First-principles data

PbCaF$_{4}$ [P4/mmm]
functional: r2SCAN
coefficient of linear expansion at 300 K averaged over the three principal axes: 19.41 ×10⁻⁶ K⁻¹
Grüneisen γ(300 K): 1.962
isobaric heat capacity at 300 K: 141.12 J/(mol K)
entropy (298.15 K): 174.72 J/(mol K)